Within r2SCAN+rVV10, CuLa₃Se₇Si (space group P6₃, hexagonal) is found to have a unit cell volume of 606.2 Å³ and a number of formula units Z of 2.